Calculated properties

Task: estimate the DFT (PBEsol) result for tetragonal PbZrBa2O6 in P4/mmm.
Answer: unit cell volume 151.0 Å³ and number of atoms in the cell 10

Task: estimate the PET-OMat-S (machine-learned potential) result for tetragonal AgZr2 in I4/mmm.
Answer: cell volume (Z = 2) 129.1 Å³ and volume per atom 21.51 Å³

Q: What does r2SCAN meta-GGA give for monoclinic barium gallate in C2?
A: The cell volume is 442.3 Å³ and the number of formula units Z is 4.

Q: What does r2SCAN meta-GGA give for Sr3Ag3Sn in C2/m?
A: The unit cell volume (Z = 4) is 876.4 Å³.

Task: estimate the DFT-LDA result for hexagonal Ga2Y in P6/mmm.
Answer: cell volume (Z = 1) 58.90 Å³

Task: estimate the r2SCAN meta-GGA result for monoclinic Nb3FeCa3RbO13 in P21.
Answer: volume of the unit cell 553.6 Å³ and number of atoms in the cell 42

Q: What does r2SCAN meta-GGA give for orthorhombic vanadium(IV) sulfide in Ibam?
A: The unit-cell volume (Z = 4) is 328.9 Å³.

Q: What does r²SCAN+rVV10 give for tetragonal Hf2Si2TeSe in P4mm?
A: The cell volume is 121.1 Å³ and the number of formula units Z is 1.